FeCu [No. 123]; OFR2; density 8.65 g/cm³; states at Fermi level 0.70 per eV per atom
Sr2CN2F2 [No. 164], -0.5% uniaxial strain parallel to [1-100]; optB88-vdW; calculated band gap 3.79 eV
Y2Zr2O7 (yttrium zirconate) [No. 4]; HSE06; calculated band gap 5.80 eV
AgCo5S8 [No. 216]; r2SCAN; log moment slope with log volume 1.47; hydrostatic bulk modulus 110 GPa